{"formula": "SrCu3Si2(001) surface", "sg": "C2/m", "xc": "DFT-r2SCAN", "adsorption energy E_ads of H at the r2SCAN level [eV]": -0.35, "adsorption energy E_ads of O at the r2SCAN level [eV]": -1.82, "r2SCAN-calculated ΔΔE_ads(H − O) [eV]": 1.46}
{"formula": "YTa2N4", "sg": "Pnma", "case": "slab: large", "xc": "DFT-r2SCAN", "remark": "−0.45 eV on another face", "adsorption energy E_ads of H at the r2SCAN level [eV]": -1.32}